Calculated properties

r2SCAN run on Mg3Sn5 (space group P4/mmm) finished: ε2 at 3 eV excluding the intraband (Drude) term = 9.7, ε2 at 5 eV excluding the intraband (Drude) term = 2.0